According to r²SCAN, Au1 Ca1 In3 (space group I4mm, No. 107) has a distance to the convex hull of 28 meV per atom, a cohesion energy of 3.04 eV/atom, a DOS at the Fermi level of 0.28 per eV per atom, a Sommerfeld constant without mass enhancement of 3.35 mJ/(mol K²), a ρ of 7.66 g/cm^3 and a formation energy E_f calculated with spin–orbit coupling (SOC) of -0.510 eV/atom. At the r²SCAN+rVV10 level, Al1 Te1 (space group P63/mmc, No. 194) shows a lattice vibrational entropy at 50 K of 11.4 J/(mol K), a lattice vibrational entropy at 100 K of 27.4 J/(mol K), a lattice vibrational entropy at 200 K of 52.6 J/(mol K), a lattice vibrational entropy at 298 K of 70.0 J/(mol K), a lattice vibrational entropy at 600 K of 103.4 J/(mol K) and a lattice vibrational entropy at 1000 K of 128.4 J/(mol K). According to r²SCAN, Ho1 K1 O12 P4 (space group C2/c, No. 15) has a lattice vibrational entropy at 50 K of 29 J/(mol K), a lattice vibrational entropy at 100 K of 88 J/(mol K), a lattice vibrational entropy at 200 K of 209 J/(mol K), a lattice vibrational entropy at 298 K of 311 J/(mol K), a lattice vibrational entropy at 600 K of 549 J/(mol K) and a lattice vibrational entropy at 1000 K of 754 J/(mol K). At the PBEsol+DMFT level, 2H-VSe2 (space group P63/mmc, No. 194) shows a linear specific heat coefficient γ of 15.219 mJ/(mol K²). According to r²SCAN, Fe2Al9 (space group P21/c) has a mean atomic volume Vat (T = 300 K) of 15.26 A^3/atom, a ρ(300 K) of 3.51 g/cm^3, a static-lattice bulk modulus of 100 GPa, a bulk modulus at 0 K of 96 GPa, a bulk modulus at 300 K of 91 GPa and a heat capacity Cp at 300 K of 252 J/(mol K). According to r²SCAN, Ba1 Gd2 O4 (space group Fd-3m, No. 227) has a lattice vibrational entropy at 50 K of 18.9 J/(mol K), a lattice vibrational entropy at 100 K of 56.7 J/(mol K), a lattice vibrational entropy at 200 K of 128.8 J/(mol K), a lattice vibrational entropy at 298 K of 184.8 J/(mol K), a lattice vibrational entropy at 600 K of 297.5 J/(mol K) and a lattice vibrational entropy at 1000 K of 384.3 J/(mol K). At the PBEsol+DMFT level, the (001) Ge1 Nb1 Ta1 surface (space group Pnma, No. 62) (8.4 Å film) shows a linear specific heat coefficient γ of 3.288 mJ/(mol K²). At the r²SCAN+rVV10 level, glassy Al0.57Si0.36Ca0.07O1.65 (remark: a learned potential made the glass) shows a phonon entropy at 300 K of 1.71 k_B per atom and a vibrational zero-point energy of 94.6 meV per atom.